Calculated properties

Calculations on CaAs2Se4 (space group R-3m) with r²SCAN yield a unit cell volume (hexagonal axes) of 521.0 Å³ and a number of atoms in the cell of 21.
Calculations on Sc6SnPbS (space group P3m1) with r²SCAN yield a unit cell volume of 200.5 Å³ and a number of atoms in the cell of 9.